Formula; Symmetry; Theory; Result
monoclinic Al5H6C3(PO4)5; P2_1, No. 4; HSE06; "unit cell volume 1034 Å³; number of formula units Z 2"
B4AsN3; P-43m; revPBE; "unit cell volume 63.18 Å³; number of formula units Z 1"
rhombohedral Mg3O12Si2Sn2Zn; R3, No. 146; PBEsol; unit cell volume (hexagonal axes, 60 atoms) 604.7 Å³
rhombohedral BiF6In; R-3, No. 148; HSE06; unit cell volume (hexagonal axes, Z = 3) 474.2 Å³
triclinic GeN16Si11; P1, No. 1; SevenNet-l3i5+D3(BJ) (machine-learned potential); "unit cell volume 297.5 Å³; number of formula units Z 1"
monoclinic HfS4Sn; C2/m, No. 12; rev-vdW-DF2; "unit cell volume 272.8 Å³; number of formula units Z 2"
monoclinic O6SeSr2Te; Pm, No. 6; SevenNet-l3i5 (machine-learned potential); "unit cell volume 166.0 Å³; number of formula units Z 1; volume per atom 16.60 Å³"
tetragonal Ag2MgSe4Si; I-42m, No. 121; HISS+SOC; unit cell volume (16 atoms) 401.9 Å³
CuTe2Cl; P21/c; r2SCAN+rVV10; "unit cell volume 435.8 Å³; number of formula units Z 4; volume per atom 27.24 Å³"
tetragonal PSeU; P4/nmm, No. 129; MACE-MPA-0 (machine-learned potential); unit cell volume (Z = 2) 121.1 Å³
hexagonal NiPdV; P-6m2, No. 187; r2SCAN+rVV10; "unit cell volume 37.98 Å³; number of formula units Z 1"
cubic Cl6K2Te; -; vdW-DF2; "unit cell volume 1107 Å³; number of atoms in the cell 36; volume per atom 30.75 Å³"
orthorhombic Ru4Sn5Y3Zn2; Immm, No. 71; r²SCAN; unit cell volume (Z = 2) 563.9 Å³
tetragonal Au2BCIn2Ni4; I4/mmm, No. 139; HSE06; "unit cell volume 265.7 Å³; number of formula units Z 2"
Sr2Ni3Te2O12; C2; r²SCAN; "unit cell volume 510.3 Å³; number of formula units Z 2"
orthorhombic P3Sc2; Pmn2_1, No. 31; r²SCAN; "unit cell volume (20 atoms) 372.6 Å³; volume per atom 18.63 Å³"
tetragonal Ca3HfO7Ti; I4mm, No. 107; r²SCAN; "unit cell volume 311.7 Å³; number of formula units Z 2"
InGa4Sb5; Imm2; HSE06; "unit cell volume (20 atoms) 601.8 Å³; volume per atom 30.09 Å³"
triclinic BO3Sm; -; r²SCAN; unit cell volume (20 atoms) 235.2 Å³
Au3GeBi2; I4/mmm; optB88-vdW; "unit cell volume 301.1 Å³; number of atoms in the cell 12"
tetragonal Cu4Ge3La2Zn; P-4m2, No. 115; r²SCAN; "unit cell volume 179.8 Å³; number of formula units Z 1"
hexagonal Co2Ga3Ti3; P-62m, No. 189; r²SCAN; unit cell volume (Z = 1) 113.7 Å³
D022 Al3V; -; TPSS; "unit cell volume 115.9 Å³; number of atoms in the cell 8"
rhombohedral Al2NP; R3m, No. 160; PET-OMat-S (machine-learned potential); unit cell volume (hexagonal axes, Z = 3) 182.6 Å³
orthorhombic CoPW; Pnma, No. 62; PET-OMAD-S (machine-learned potential); "unit cell volume 142.6 Å³; number of atoms in the cell 12"
cubic Al4N3P; P-43m, No. 215; optB86b-vdW; "unit cell volume 101.8 Å³; number of formula units Z 1; volume per atom 12.73 Å³"
Sr3(BO3)P; P63/mmc; r²SCAN; "unit cell volume 305.6 Å³; number of atoms in the cell 16; volume per atom 19.10 Å³"
Ta4VRu3; P4/mmm; r2SCAN+rVV10; "unit cell volume 123.6 Å³; number of formula units Z 1"
Hf5S2Se8; P3m1; PET-MAD-S 1.6+D3(BJ) (machine-learned potential); "unit cell volume 367.6 Å³; number of formula units Z 1; volume per atom 24.51 Å³"
Fe2Ga3; P4/m; r²SCAN; "unit cell volume 132.5 Å³; number of atoms in the cell 10; volume per atom 13.25 Å³"
tetragonal Mg2N4SiSn; I-42m, No. 121; r²SCAN; "unit cell volume 192.9 Å³; number of atoms in the cell 16; volume per atom 12.05 Å³"
YZrAg; Cmcm; r²SCAN; "unit cell volume 285.0 Å³; number of atoms in the cell 12"